According to PBEsol, Fe2Te in C2/m has a unit cell volume of 384.9 Å³, a number of atoms in the cell of 24 and a volume per atom of 16.04 Å³.
At the SevenNet-l3i5 (machine-learned potential) level, ordered Ta0.5Nb0.5N in Pmmn shows a cell volume V (8 atoms) of 87.48 Å³.
At the MACE-MPA-0 (machine-learned potential) level, InScB2N4 in I-42m shows a cell volume of 156.7 Å³ and a number of formula units Z of 2.
According to r²SCANh, CdBeSe2 in Pna21 has a volume of the unit cell (Z = 4) of 354.1 Å³ and a volume per atom of 22.13 Å³.